Simulation summary

Na$_{3}$GdCl$_{6}$ (space group R$\bar{3}$); r2SCAN+rVV10 (remark: the magnetic order is undecided); M$_{tot}$ per f.u. 7.0 Bohr magnetons